First-principles data

formula  symmetry  theory  remark  result
C$_9$H$_{11}$AlN$_2$  No. 12  r2SCAN+rVV10  -  distance to the convex hull 221 meV/atom; energy of cohesion 4.81 eV per atom; ρ 1.31 g/cc
KInSnCl$_6$  No. 149  r2SCAN+rVV10  -  distance to the convex hull 38 meV/atom; energy of cohesion 3.21 eV per atom; ρ 2.94 g/cc; formation energy with SOC -1.545 eV per atom
Li2TbSbS4  P2/m  DFT (r2SCAN)  4f levels left out  distance to the convex hull 29 meV/atom; ρ 4.27 g/cc; formation energy with SOC -1.417 eV per atom
Ba$_2$PdIrO$_6$  No. 12  DFT (r2SCAN)  -  distance to the convex hull 72 meV/atom; energy of cohesion 4.93 eV per atom; ρ 7.41 g/cc; formation energy with SOC -1.709 eV per atom
Rb$_2$InGaF$_6$  No. 148  DFT (r2SCAN)  -  distance to the convex hull 54 meV/atom; energy of cohesion 3.97 eV per atom; ρ 4.38 g/cc
C13H10Cl2O3  P-1  r2SCAN+rVV10  -  distance to the convex hull 273 meV/atom; energy of cohesion 5.03 eV per atom; ρ 1.62 g/cc
K$_4$U$_3$PuO$_{12}$  No. 12  r2SCAN+U  -  distance to the convex hull 26 meV/atom; ρ 6.77 g/cc
K$_2$CaVCl$_6$  No. 225  r2SCAN+U+rVV10  -  distance to the convex hull 47 meV/atom; ρ 2.37 g/cc